First-principles data

* Ti<sub>6</sub>ON<sub>5</sub> (space group C2/m, no. 12): DFT (r2SCAN) bulk modulus B 277 GPa
* AgCsO<sub>2</sub> (space group C2/c, no. 15): SevenNet-l3i5+D3(BJ) (machine-learned potential) bulk modulus B 27 GPa
* PtNa<sub>2</sub>H<sub>6</sub> (space group Fm-3m, no. 225): DFT (r2SCAN) bulk modulus B 26 GPa
* V2CTe (space group P63/mmc): DFT-PBEsol bulk modulus B 164 GPa
* IrNi<sub>3</sub>Sc<sub>4</sub> (space group Pmmm, no. 47): DFT (r2SCAN) bulk modulus B 130 GPa
* Ni<sub>5</sub>Fe<sub>7</sub> (space group Cmmm, no. 65): DFT (r2SCAN) bulk modulus B 187 GPa
* Ti2WB2 (space group P4/mbm): PET-MAD-S 1.6 (machine-learned potential) bulk modulus B 207 GPa
* CaThGe3O9 (space group R-3): DFT (r2SCAN) bulk modulus B 183 GPa
* Pt<sub>3</sub>Ni<sub>2</sub> (space group P-1, no. 2): DFT (r2SCAN) bulk modulus B 226 GPa
* SnPd<sub>3</sub>Mg<sub>2</sub> (space group P-3m1, no. 164): DFT-PBEsol bulk modulus B 121 GPa
* MoGe (space group P2<sub>1</sub>3, no. 198): DFT (r2SCAN) bulk modulus B 201 GPa
* VCu<sub>2</sub>Ge (space group P4/mmm, no. 123): DFT (r2SCAN) bulk modulus B 135 GPa
* PdTi<sub>8</sub>Si<sub>2</sub>Sb<sub>4</sub> (space group I-42m, no. 121): DFT (r2SCAN) bulk modulus B 117 GPa
* YVSe4 (space group P-1): r2SCAN+rVV10 bulk modulus B 20 GPa
* CoAs<sub>4</sub>F<sub>18</sub> (space group P2<sub>1</sub>/c, no. 14): r2SCAN+U+rVV10 bulk modulus B 21 GPa
* SnCu<sub>2</sub>Lu<sub>2</sub> (space group P4/mbm, no. 127): DFT (r2SCAN) bulk modulus B 89 GPa
* AuSc (space group P2<sub>1</sub>/m, no. 11): DFT (r2SCAN) bulk modulus B 102 GPa
* RhNi<sub>2</sub>Fe (space group P4/mmm, no. 123): DFT (r2SCAN) bulk modulus B 218 GPa
* SnInRh (space group I4/mmm, no. 139): DFT (r2SCAN) bulk modulus B 99 GPa
* InGa<sub>2</sub>NSb<sub>2</sub> (space group Imm2, no. 44): DFT-PBEsol bulk modulus B 67 GPa
* SrYMnS4 (space group P-1): DFT (r2SCAN) bulk modulus B 43 GPa
* Ni<sub>2</sub>Mn<sub>3</sub>SbP<sub>6</sub>O<sub>24</sub> (space group P1, no. 1): r2SCAN+U bulk modulus B 135 GPa
* Ta6VW (space group I4/mmm): DFT (r2SCAN) bulk modulus B 204 GPa
* GaNiCaSr (space group R3m, no. 160): r2SCAN+rVV10 bulk modulus B 28 GPa